First-principles data

Task: estimate the r2SCAN+U shifted to the HSE06 gap result for Li2MoP2O8 (No. 9).
Answer: long-wavelength index of refraction 1.74, high-frequency dielectric constant 3.01, refractive index at a wavelength of 589 nm 1.80, optical birefringence (λ → ∞) 0.096, birefringence at a wavelength of 589 nm 0.127 and photon energy hν at the 1 per micron onset of direct absorption 1.97 eV

Task: estimate the r2SCAN shifted to the HSE06 gap result for sodium platinum oxide (Na3PtO4) (No. 13).
Answer: long-wavelength index of refraction 2.61, high-frequency dielectric constant 6.81, refractive index at a wavelength of 589 nm 1.67, optical birefringence (λ → ∞) 0.557, birefringence at a wavelength of 589 nm 1.669 and photon energy hν at the 1 per micron onset of direct absorption 1.25 eV

Task: estimate the r2SCAN+rVV10 shifted to the HSE06 gap result for magnesium scandium indium bromide (MgScInBr6) (No. 149).
Answer: long-wavelength index of refraction 1.99, high-frequency dielectric constant 3.94, refractive index at a wavelength of 589 nm 2.08, optical birefringence (λ → ∞) 0.020, birefringence at a wavelength of 589 nm 0.032 and Abbe's number 13

Task: estimate the r2SCAN+rVV10 shifted to the HSE06 gap result for C18H18N4O10S2 (No. 2).
Answer: long-wavelength index of refraction 1.79, high-frequency dielectric constant 3.20, refractive index at a wavelength of 589 nm 1.85, optical birefringence (λ → ∞) 0.314, birefringence at a wavelength of 589 nm 0.375 and Abbe's number 18